Calculated properties

La<sub>4</sub>Sb<sub>2</sub>N<sub>2</sub>Se (space group C2/m) / r2SCAN+rVV10 / bulk modulus B<sub>0</sub>: 41 GPa